First-principles data

Hf$_{3}$Ti$_{5}$Al$_{4}$ (P-3m1) | DFT (r2SCAN) | volume of the unit cell (12 atoms): 212.3 Å³
ZnCd$_{3}$As$_{4}$P$_{4}$ (P1) | r²SCAN+rVV10 | volume of the unit cell: 269.0 Å³ | number of atoms in the cell: 12
V6SnGe (Pm-3) | SevenNet-0 (machine-learned potential) | volume of the unit cell: 115.4 Å³ | number of formula units Z: 1
ScGa$_{2}$AlO$_{6}$ (R3) | DFT-PBEsol | volume of the unit cell (hexagonal axes): 295.6 Å³ | number of formula units Z: 3